Formula	Space group	Theory	Remark	Result	experiment
Cu6MoO8	R-3, no. 148	r²SCAN+U+rVV10	-	calculated minimum direct band gap 1.41 eV	-
BaPo	Fm-3m	HSE06+D3	-	calculated minimum direct band gap 2.43 eV; bandgap calculated with spin–orbit coupling (SOC) 1.14 eV; density 6.62 g/cm³; energy above the lowest-energy combination of other phases -280 meV per atom	density 6.3 g/cm³ (halite type)
Al2GeSiTe2	P-3m1, no. 164	DFT-HSE06	-	calculated minimum direct band gap 1.65 eV; bandgap calculated with spin–orbit coupling (SOC) 1.42 eV	-
Pt3GeO8	C2/m, no. 12	DFT-HSE06	-	calculated minimum direct band gap 1.84 eV; density 10.57 g/cm³	-
Mg2NiH4	C2/c	DFT-HSE06	-	calculated minimum direct band gap 2.63 eV	band gap 1.68 eV (low-temperature monoclinic, powder, resistivity and reflection)
CaCe2Se2F4	I4/mmm, no. 139	DFT-HSE06	-	calculated minimum direct band gap 2.02 eV	-
CaLaAgTeSe2	Cmcm, no. 63	DFT-HSE06	-	calculated minimum direct band gap 1.79 eV; bandgap calculated with spin–orbit coupling (SOC) 1.69 eV; calculated lowest direct bandgap including spin-orbit interaction 1.69 eV	-
CuGa2AsS2	I-4m2	DFT-HSE06	-	calculated minimum direct band gap 1.17 eV	-
Nd3Ni2Ta3O14	C2, no. 5	r²SCAN+U	4f levels left out	calculated minimum direct band gap 3.01 eV	-
Cs2LaNpSe4	P-3m1, no. 164	DFT-HSE06	-	calculated minimum direct band gap 1.76 eV	-
HfWSe4Cl2	C2	DFT-HSE06	-	calculated minimum direct band gap 1.48 eV; bandgap calculated with spin–orbit coupling (SOC) 1.12 eV	-
NaSr2ReN4	P21/m, no. 11	DFT-HSE06	-	calculated minimum direct band gap 3.18 eV; bandgap calculated with spin–orbit coupling (SOC) 3.19 eV; calculated lowest direct bandgap including spin-orbit interaction 3.19 eV	-